Simulation summary

According to r2SCAN, tetragonal Ag1 As1 Se2 (P4mm) has an As–Se nearest-neighbor distance of 2.34 angstrom and an Ag–Se nearest-neighbor distance of 2.66 angstrom.
According to r2SCAN, Sc2CoSn6 (Cmmm) has a Co–Sn nearest-neighbor distance of 2.64 angstrom, a shortest Sn–Sn distance of 2.92 angstrom and a Sc–Sn nearest-neighbor distance of 3.06 angstrom.
According to r2SCAN, orthorhombic ordered ScTe0.2Se0.8 (Immm) has a Sc–Se nearest-neighbor distance of 2.68 angstrom and a Sc–Te nearest-neighbor distance of 2.78 angstrom.
At the r2SCAN level, tetragonal Co2 Ge2 Th1 (I4/mmm) shows a Co–Ge nearest-neighbor distance of 2.35 angstrom and a Th–Co nearest-neighbor distance of 3.18 angstrom.
At the r²SCAN+rVV10 level, Sn(CH3)2(SCN)2 (Pmmn) shows a C–H nearest-neighbor distance of 1.09 angstrom, a C–N nearest-neighbor distance of 1.18 angstrom, a C–S nearest-neighbor distance of 1.60 angstrom and a Sn–C nearest-neighbor distance of 2.11 angstrom.
According to r²SCAN+rVV10, rhombohedral Ag1 Ba8 Rh3 (R-3m) has a Ba–Rh nearest-neighbor distance of 3.03 angstrom and a Ba–Ag nearest-neighbor distance of 3.26 angstrom.
At the r2SCAN level, orthorhombic Au3 Ga1 La2 (Pmm2) shows an Au–Ga nearest-neighbor distance of 2.59 angstrom, a shortest Au–Au distance of 2.80 angstrom and a La–Au nearest-neighbor distance of 3.20 angstrom.
According to r²SCAN+rVV10, TeSeO (P21/m) has a Te–O nearest-neighbor distance of 1.93 angstrom and a Te–Se nearest-neighbor distance of 2.64 angstrom.
According to r²SCAN+rVV10, orthorhombic Ge1 K2 S5 Zr1 (Cmc21) has a Ge–S nearest-neighbor distance of 2.11 angstrom, a Zr–S nearest-neighbor distance of 2.32 angstrom and a K–S nearest-neighbor distance of 3.10 angstrom.
At the r2SCAN level, Ag4Se (I4/m) shows a shortest Ag–Ag distance of 2.88 angstrom and an Ag–Se nearest-neighbor distance of 2.96 angstrom.
According to r2SCAN, BaMgIrGa2 (P4/mmm) has an Ir–Ga nearest-neighbor distance of 2.43 angstrom, a Mg–Ir nearest-neighbor distance of 2.52 angstrom and a Ba–Mg nearest-neighbor distance of 3.43 angstrom.
At the r2SCAN level, monoclinic Al2 Ca1 O6 Si1 (C2/c) shows a Si–O nearest-neighbor distance of 1.61 angstrom, an Al–O nearest-neighbor distance of 1.74 angstrom and a Ca–O nearest-neighbor distance of 2.30 angstrom.